Calculated properties

According to DFT-r2SCAN, ZnO-GeO$_{2}$-SiO$_{2}$-Ga$_{2}$O$_{3}$ glass (molar ratio 55.7:30.9:10.3:3.1) (remark: a learned potential made the glass) has an ε$_{s}$ of 10.7.
At the DFT-r2SCAN level, ZrO$_{2}$-La$_{2}$O$_{3}$-Lu$_{2}$O$_{3}$-BaO glass (molar ratio 56.8:13:10.5:19.8) (remark: a learned potential made the glass) shows an ε$_{s}$ of 21.6.
According to DFT-r2SCAN, Al$_{2}$O$_{3}$-SiO$_{2}$-P$_{2}$O$_{5}$ glass (molar ratio 35.3:52.9:11.8) (remark: a learned potential made the glass) has an ε$_{s}$ of 4.890.
At the DFT-r2SCAN level, SiO$_{2}$-Al$_{2}$O$_{3}$-P$_{2}$O$_{5}$ glass (molar ratio 67.5:25.2:7.3) (remark: a learned potential made the glass) shows an ε$_{s}$ of 5.143.
At the DFT-r2SCAN level, amorphous C30Si27N25B18 at 2.286 g/cm³ (remark: a learned potential made the glass) shows an ε$_{s}$ of 8.806.
At the DFT-r2SCAN level, TiO$_{2}$-Ta$_{2}$O$_{5}$-PbO-SiO$_{2}$ glass (molar ratio 64.4:13:13.6:9) (remark: a learned potential made the glass) shows an ε$_{s}$ of 24.081.
At the DFT-r2SCAN level, Si$_{0.63}$Al$_{0.28}$B$_{0.09}$O$_{0.96}$N$_{0.57}$ glass (remark: a learned potential made the glass) shows an ε$_{s}$ of 6.52.
At the DFT-r2SCAN level, amorphous Hf21Te79 oxide (remark: a learned potential made the glass) shows an ε$_{s}$ of 18.333.